vdW-DF2 gives TlMgGaCl6 [P312] a softest optical mode frequency at q = 0 (negative if unstable) of 41.94 cm⁻¹.
r2SCAN+rVV10 gives kalicinite (potassium bicarbonate) a highest lattice vibrational frequency of 3003 cm⁻¹, a highest zone-center longitudinal optical phonon frequency of 3003 cm⁻¹, a centroid of the phonon DOS of 716 cm⁻¹, a Debye temperature from the mean lattice vibrational frequency of 1374 K, a width of the largest phonon bandgap of 1016 cm⁻¹ and a ZPE of 133.2 meV per atom.
DFT (r2SCAN) predicts that ScTiAl6 [P4/mmm] has an imaginary dielectric function ε_2 (interband only) at 3 eV of 18 and an imaginary dielectric function ε_2 (interband only) at 5 eV of 14.
DFT (r2SCAN) predicts that Ba2Pd6PtP [C2/m] has a bare Drude plasma energy of 2.57 eV, a smallest principal value of unscreened ħω_p of 2.35 eV, a total solar absorptance of an opaque surface of 48 %, a luminous transmittance T_lum for a 10 nm thin film of 25 %, a bandwidth of hyperbolic dispersion of 0.00 eV and a mean interband ε″ (800–2500 nm) of 26.
HSE06+BSE gives barium aluminum niobate (Ba2AlNbO6) [Fm-3m] (-1.2% uniaxial strain along [111]) an E_b^exc of the direct-exciton ground state of 0.726 eV and a 589 nm refractive index with excitonic contributions included of 2.259.
r2SCAN+rVV10 predicts that Cs2TlPbBr6 [P21/c] has a plasma energy ħω_p of 1.99 eV, a √⟨v_F²⟩ of 4.50 ×10⁵ m/s, a resistivity–mean free path product (ρλ) of 59.3 ×10⁻¹⁶ Ω m², a lowest plasma frequency ω_p of 1.80 eV, a maximum plasma frequency of 2.29 eV and a resistivity–mean free path product along the best axis of 45.7 ×10⁻¹⁶ Ω m².
DFT (r2SCAN) predicts that an a-SiO2/largely crystalline HfO2 stack with a dipole layer of 75% Ho/25% Ce oxide (remark: a learned potential made the glass) has a threshold-voltage change (ΔV_TH) of -0.411 V, an increase in total thickness (Δd) of 2.607 angstrom and an energy per cation relative to the crystalline oxide of 0.070 eV.
r2SCAN+rVV10 predicts that Cs2PaUSe4 [P2/m] has a calculated fundamental gap including spin–orbit effects of 0.00 eV.